DFT results

We ran r2SCAN+rVV10 on a-Si0.289C0.373N0.337:H (17 at.% H, density 2.138 g/cm³) (remark: a learned potential made the glass) and found that its harmonic heat capacity at 500 K is 1.17 J/(g K) and its harmonic heat capacity at 600 K is 1.28 J/(g K). We ran r²SCAN on Pt2NiAl (space group Cmmm, no. 65) (remark: metallic, and in good metals electrons carry most of the heat) and found that its Pugh ratio (K/G) is 2.41, its longitudinal acoustic velocity is 4.86 km/s, its transverse sound velocity is 2.51 km/s, its Debye velocity is 2.81 km/s, its Debye temperature is 351 K and its minimum lattice thermal conductivity is 0.97 W/m·K. When FeCo5Ga4 (space group P4/mmm) is calculated with r²SCAN, the iron 3d density of states at the Fermi energy per eV per iron atom is 0.080, the cobalt 3d density of states at the Fermi energy per eV per cobalt atom is 0.34, the gallium 4s density of states at the Fermi energy per eV per gallium atom is 0.014 and the gallium 4p density of states at the Fermi energy per eV per gallium atom is 0.11. When CaCO3 (space group P321) is calculated with r²SCAN, the maximum longitudinal piezoelectric coefficient e33* is 0.10 C m⁻², the maximum d33 over all directions is 4.9 pC/N, the maximum shear piezoelectric coefficient d is 18.7 pC/N, the hydrostatic piezoelectric strain coefficient (magnitude) is 0.0 pC/N, the highest longitudinal piezoelectric coefficient g is 58.0 mV m/N and the maximum thickness-mode electromechanical coupling coefficient k_t² is 0.1 %. We ran r2SCAN+U on CsPu2O6 (space group P-1, no. 2) and found that its absolute local spin moment on O including SOC is 0.11 μB and its net spin moment with SOC is 4.76 μB per formula unit. We ran r2SCAN shifted to the HSE06 gap + SOC on LiTlZnTe2 (space group C2/m) and found that its computed energy difference ΔE (absorption onset minus band gap) is 0.26 eV, its energy at which direct absorption first reaches 10 per micrometre is 2.31 eV, its optical absorption coefficient for vertical transitions at a wavelength of 589 nm is 4.9 per μm and its theoretical maximum power conversion efficiency of a 0.5 μm thick solar cell from direct absorption is 21.5 %. When a film of tetragonal Cu2ZnSnSe4 (001) on trigonal Si3N4 (10-10) is calculated with r2SCAN+rVV10, the W_sep is 1.81 J m-2, the shortest interatomic distance across the interface is 1.90 Å and the dipole-induced potential shift at the interface is 0.744 eV. When amorphous Al53Zr47 oxide is calculated with r2SCAN+rVV10 (remark: a learned potential made the glass), the optical relative permittivity ε_opt is 3.87 and the static permittivity εs is 16.8. When MnPd2O6 (space group P-31m, no. 162) (calculated at 600 K) is calculated with r2SCAN+rVV10, the κL is 44 W/m·K, the lattice thermal conductivity without isotope scattering is 46 W/m·K, the κ_lat (grain size 100 nm) is 27 W/m·K, the phonon thermal diffusivity Dph is 13 mm²/s, the volumetric specific heat at constant volume is 3.43 MJ/(m³ K) and the heat-capacity-weighted anharmonic phonon linewidth as a percentage of frequency is 0.68. When Rb2Zn3BeF12 (space group R-3m, no. 166) is calculated with r²SCAN, the ρλ figure of merit along the worst transport axis is 61.7 ×10⁻¹⁶ Ω m² and the charge-current spin polarization Pj is -100 %. We ran r²SCAN on TaV2 (space group P63/mmc, no. 194) and found that its formation energy per atom is -0.14 eV/atom. When Y2MoMnSi2C (space group Cm, no. 8) is calculated with r²SCAN, the Vzz at the Mo nucleus is 7.81 ×10²¹ V/m², the quadrupole asymmetry parameter for molybdenum is 0.99, the absolute value of the nuclear quadrupole coupling constant of molybdenum is 4.16 MHz, the highest Mo NQR frequency is 1.10 MHz, the Vzz at the Mn nucleus is -3.16 ×10²¹ V/m² and the quadrupole asymmetry parameter for manganese is 0.79.